Simulation summary

r2SCAN run on Y3RhCu2 (#123) finished: bandwidth of hyperbolic dispersion = 0.00 eV, mean ε2 over 800–2500 nm (interband only, no Drude term) = 28
r2SCAN run on ScMg2Au2Zn2 (#166) finished: bandwidth of hyperbolic dispersion = 0.00 eV, mean ε2 over 800–2500 nm (interband only, no Drude term) = 34
r2SCAN run on Sc4RuAu3 (#123) finished: bandwidth of hyperbolic dispersion = 0.00 eV, mean ε2 over 800–2500 nm (interband only, no Drude term) = 20
r2SCAN run on Y3CuAu2 (#164) finished: bandwidth of hyperbolic dispersion = 0.00 eV, mean ε2 over 800–2500 nm (interband only, no Drude term) = 30